Within r2SCAN, Bi₃Ni₁₈AsS₁₆ in I4/mmm, tetragonal is found to have a states at Fermi level with spin-orbit coupling of 0.27 per eV per atom.
HfPt₂ in Cmcm, orthorhombic was studied in r2SCAN, where its states at Fermi level with spin-orbit coupling equals 0.64 per eV per atom and its cohesive energy with spin-orbit coupling equals 6.52 eV/atom.
Within r2SCAN+rVV10, NiPtBi in P3̄m1, trigonal is found to have a states at Fermi level with spin-orbit coupling of 0.66 per eV per atom.
Within r2SCAN+rVV10, Sn₅Te₇ in C2/m, monoclinic is found to have a states at Fermi level with spin-orbit coupling of 0.36 per eV per atom.